We ran DFT (LDA) on hexagonal CoBi (space group P63/mmc, no. 194) and found that its unit cell volume is 70.62 Å³, its number of atoms in the cell is 4 and its volume per atom is 17.66 Å³.
When Sr15LaTi7IrO32 (space group Pm) is calculated with r2SCANh, the unit cell volume is 757.7 Å³ and the number of formula units Z is 1.
We ran DFT-r2SCAN on tetragonal TiRu3Ga2 (space group P4/mmm, no. 123) and found that its unit cell volume is 82.74 Å³, its number of formula units Z is 1 and its volume per atom is 13.79 Å³.
When tetragonal Co2Ag2Cu (space group I4mm, no. 107) is calculated with PET-OMat-S (machine-learned potential), the unit cell volume is 138.8 Å³ and the number of formula units Z is 2.